| Formula | Symmetry | Method | Result | measured |
|---|---|---|---|---|
| LiBr·H<sub>2</sub>O | Cmcm | r²SCAN | ρ<sub>calc</sub> 2.75 g/cm³; atomisation energy per atom 3.44 eV per atom | LiBr(H2O) (phase not stated): density = 2.51 g/cm³ |
| Rb<sub>2</sub>FeAuF<sub>6</sub> | Fm-3m | r2SCAN+U | net magnetic moment μ 0.00 μB per atom | - |